Compound	Symmetry	Functional	Remark	Magnetic moment [μB per formula unit]
Th5RuSb3	P63/mcm	r²SCAN+rVV10	-	0.00
Ta2RhZn	P4/mmm	r²SCAN	-	0.00
BiAgLi2Se3	Cc, No. 9	r²SCAN+rVV10	-	0.00
Al2NbHf	I4/mmm, No. 139	r²SCAN	-	0.00
NiFeB2	Amm2, No. 38	PBE	other calculations of this phase find no net moment	1.20
WV	Fd-3m, No. 227	r²SCAN	-	0.00
PtKH2Cl8	P-1, No. 2	r²SCAN+rVV10	-	0.00
Nb14S5	Pnma, No. 62	r²SCAN+rVV10	-	0.00